Cl3 In1 K2 (Pmmn) / r2SCAN+rVV10 / unit cell volume (12 atoms): 364.2 Å³
NiAlCu2 (I-4m2) / r2SCAN meta-GGA / volume of the unit cell (8 atoms): 93.13 Å³ / volume per atom: 11.64 Å³
Ag3 Ta1 Ti4 (P4/mmm) / HSE06 hybrid DFT / volume of the conventional unit cell: 138.3 Å³ / number of formula units Z: 1
TaMoRuPt (Pmmm) / DFT (PBEsol) / cell volume (4 atoms): 60.35 Å³
Ge1 Li2 Mg1 O4 (Pc) / r2SCAN meta-GGA / conventional cell volume: 173.4 Å³ / number of formula units Z: 2
Co1 Mn3 (Pmmn) / MEAM (force field) / cell volume V (8 atoms): 94.92 Å³
Ca1 Ga2 Mg1 (Fm-3m) / DFT (PBEsol) / unit cell volume: 332.8 Å³ / number of formula units Z: 4
Au3 Hf5 (P4/mmm) / DFT (PBEsol) / conventional cell volume: 155.7 Å³ / number of formula units Z: 1
ordered Ga$_{1.5}$Al$_{0.5}$O$_3$ (Cm) / PET-MAD-S 1.6 (machine-learned potential) / cell volume V (20 atoms): 203.6 Å³
Cl8 Cs1 Cu1 Mn2 (P-3) / r2SCAN+U+rVV10 / unit cell volume (Z = 1): 303.5 Å³
F1 O3 Sc1 Te1 (Pnna) / r2SCAN meta-GGA / cell volume V (Z = 8): 709.9 Å³
Mg3 S4 Sn1 (P4/mmm) / DFT (PBEsol) / unit cell volume: 154.1 Å³ / number of atoms in the cell: 8
C3 Ge11 (Cm) / DFT (PBEsol) / conventional cell volume: 490.9 Å³ / number of formula units Z: 2
La4O4Se3 (Amm2) / r2SCAN meta-GGA / unit cell volume: 466.2 Å³ / number of formula units Z: 2
CuZnAs (F-43m) / DFT (PBE) / cell volume V (Z = 4): 209.9 Å³
La1 Rb1 Se2 (R-3m) / sX-LDA / volume of the conventional unit cell (hexagonal axes, 12 atoms): 389.8 Å³
ordered Mg$_{1.5}$Zn$_{0.5}$Ag$_3$ (P4mm) / r2SCAN meta-GGA / volume of the unit cell: 173.3 Å³ / number of atoms in the cell: 10
orthorhombic perovskite TbScO$_3$ / B3LYP / volume of the conventional unit cell (Z = 4): 252.2 Å³
Bi3 Cu3 Si2 (P1) / r2SCAN+rVV10 / cell volume V (48 atoms): 1043 Å³ / volume per atom: 21.73 Å³
Ni3 O5 Si1 (R-3m) / r2SCAN+U / unit cell volume (hexagonal axes, Z = 12): 1089 Å³
L12 NbZn$_3$ / DFT (PBE) / cell volume V: 60.72 Å³ / number of formula units Z: 1
Pb1 Se1 Sn1 Te1 (I-4m2) / SevenNet-0 (machine-learned potential) / unit cell volume (16 atoms): 509.3 Å³
Ag1 Al4 Co1 Pt2 (Cmmm) / r2SCAN meta-GGA / unit-cell volume: 224.4 Å³ / number of atoms in the cell: 16 / volume per atom: 14.02 Å³
BaSnO2S (P4/mmm) / MACE-MPA-0 (machine-learned potential) / unit cell volume (5 atoms): 92.78 Å³
Ga4 Se4 Si1 (I-4) / HSEsol / unit cell volume: 425.3 Å³ / number of formula units Z: 2 / volume per atom: 23.63 Å³
MgCd2Sn (P4/mmm) / BEEF-vdW / volume of the unit cell: 96.66 Å³ / number of formula units Z: 1
LaReO4(CO3) (Iba2) / r2SCAN+rVV10 / unit cell volume: 1290 Å³ / number of formula units Z: 8
Pt1 Si1 V6 (Pm-3) / MACE-MPA-0 (machine-learned potential) / volume of the unit cell: 106.8 Å³ / number of atoms in the cell: 8 / volume per atom: 13.35 Å³
Ag2Al (I4/mmm) / EAM (force field) (remark: doubtful: it relaxed to a cell whose proportions differ from the given one's by over 8%) / volume of the conventional unit cell: 105.0 Å³ / number of formula units Z: 2
orthorhombic tridymite (SiO2) (C2221) / DFT (PBEsol) / unit-cell volume: 367.2 Å³ / number of atoms in the cell: 24
cubic perovskite CsGeBr$_3$ / PET-OMat-S (machine-learned potential) / volume of the unit cell: 177.3 Å³ / number of atoms in the cell: 5
Mg2 Se1 Te3 Zn2 (Cm) / vdW-DF3-opt2 / unit cell volume: 469.9 Å³ / number of formula units Z: 2